Calculated properties

r2SCAN meta-GGA run on P2Te2SeS (P-1) finished: shear sound speed (polycrystalline) = 1.338 km/s, Debye temperature from elastic constants = 143.1 K
DFT (PBEsol) run on Ag4Zn2Si2Se7S (P1) finished: shear sound speed (polycrystalline) = 1.857 km/s, Debye temperature from elastic constants = 218.7 K
DFT (PBEsol) run on Mg4SSe2Te (C2/m) finished: shear sound speed (polycrystalline) = 3.165 km/s, Debye temperature from elastic constants = 378.6 K
PET-OMAD-S (machine-learned potential) run on Mg2Ge2SbAs2P (C2) finished: shear sound speed (polycrystalline) = 2.322 km/s, Debye temperature from elastic constants = 263.6 K
DFT (PBEsol) run on Lu4O4HF3 (Pm) finished: shear sound speed (polycrystalline) = 2.631 km/s, Debye temperature from elastic constants = 381.0 K
r2SCAN meta-GGA run on MgMn3STe3 (C2) finished: shear sound speed (polycrystalline) = 1.838 km/s, Debye temperature from elastic constants = 200.0 K
PET-MAD-S 1.6 (machine-learned potential) run on Rb2Na2Pb4Sb3As (Cm) finished: shear sound speed (polycrystalline) = 1.447 km/s, Debye temperature from elastic constants = 145.9 K
DFT (PBEsol) run on Zn2SeTe (Cm) finished: shear sound speed (polycrystalline) = 2.127 km/s, Debye temperature from elastic constants = 241.7 K
DFT (PBEsol) run on Ir4BiSb3P4 (P1) finished: shear sound speed (polycrystalline) = 3.008 km/s, Debye temperature from elastic constants = 374.6 K
r2SCAN meta-GGA run on GaAl4As4Sb (I-4m2) finished: shear sound speed (polycrystalline) = 3.187 km/s, Debye temperature from elastic constants = 364.8 K
r2SCAN meta-GGA run on Mo4WAl (C2/m) finished: shear sound speed (polycrystalline) = 3.314 km/s, Debye temperature from elastic constants = 441.6 K
PET-OMAD-S (machine-learned potential) run on HfZrPt2GaBi (I-4) finished: shear sound speed (polycrystalline) = 2.180 km/s, Debye temperature from elastic constants = 264.0 K